[r2SCAN meta-GGA] hexagonal ZnTe in P63mc: conventional cell volume = 114.3 Å³, number of atoms in the cell = 4, volume per atom = 28.58 Å³
[r2SCAN meta-GGA] YNi6Al6 in Immm: conventional cell volume (26 atoms) = 346.8 Å³
[r²SCAN+U+rVV10] Ni5O5·H2O in P-1: conventional cell volume = 222.3 Å³, number of formula units Z = 2, volume per atom = 8.550 Å³
[r2SCAN meta-GGA] Sc2Co3 in Immm: conventional cell volume (Z = 2) = 153.4 Å³
[DFT (PBEsol)] lonsdaleite-type Sn: conventional cell volume = 139.5 Å³, number of atoms in the cell = 4
[optB86b-vdW] GdCd4O(BO3)3 in Cm: conventional cell volume = 435.6 Å³, number of atoms in the cell = 36
[DFT (PBE)] Ba2Si in Fm-3m: conventional cell volume (Z = 4) = 508.9 Å³
[MACE-MPA-0 (machine-learned potential)] B4 ZnO: conventional cell volume (4 atoms) = 49.66 Å³
[PBE+U] RbFeNb2O7 in Pmc21: conventional cell volume (Z = 2) = 306.5 Å³
[r2SCAN meta-GGA] RbSiON in Pca21: conventional cell volume (16 atoms) = 233.3 Å³
[revPBE+D3] C15 ZrZn2 in Fd-3m: conventional cell volume (24 atoms) = 380.4 Å³
[revTPSS] LuRhH6 in R-3m (remark: doubtful: the result may have an error that comes from the set-up or the analysis): conventional cell volume (hexagonal axes) = 172.5 Å³, number of atoms in the cell = 24, volume per atom = 7.188 Å³
[SCAN+rVV10] NiSe in Fm-3m: conventional cell volume = 119.3 Å³, number of atoms in the cell = 8
[r2SCAN meta-GGA] Pb2Ti3O8 in Pbam: conventional cell volume (Z = 4) = 946.9 Å³, volume per atom = 18.21 Å³
[optB88-vdW] Li2ScO6Cl in R-3: conventional cell volume (hexagonal axes, 30 atoms) = 280.3 Å³, volume per atom = 9.344 Å³
[PBEsol+D3(BJ)] 3C-SiC: conventional cell volume (Z = 4) = 81.25 Å³
[PBE+U] KCaVO4 in Cmcm: conventional cell volume (28 atoms) = 442.4 Å³, volume per atom = 15.80 Å³
[r2SCAN meta-GGA] PbIF in Pnma: conventional cell volume = 334.4 Å³, number of atoms in the cell = 12
[r2SCAN meta-GGA] MoZr2TiN4 in Cmmm: conventional cell volume (Z = 2) = 175.4 Å³
[DFT-LDA] SrMgBr2 in R-3m: conventional cell volume (hexagonal axes) = 487.6 Å³, number of atoms in the cell = 12
[r²SCAN+D3(BJ)] C7H7NO2Se4 in P21/c: conventional cell volume = 1068 Å³, number of formula units Z = 4
[r²SCAN+U] Ni2FeSbO6 in Pna21: conventional cell volume (40 atoms) = 438.8 Å³
[r2SCAN meta-GGA] V6InSn in P4/mmm: conventional cell volume = 125.3 Å³, number of atoms in the cell = 8
[r²SCAN+D3(BJ)-ATM] SrZrAs2O8 in C2/m: conventional cell volume = 354.3 Å³, number of atoms in the cell = 24, volume per atom = 14.76 Å³